{"formula": "beta-AlCaF5", "case": "at 300 kelvin", "xc": "r2SCAN", "κ_L along a in a single 100 nm grain [W/(m K)]": 1.9, "b-axis lattice thermal conductivity of a single 100 nm grain [W/(m K)]": 2.0, "grain-interior phonon thermal conductivity parallel to c at 100 nm grain size [W/(m K)]": 3.3}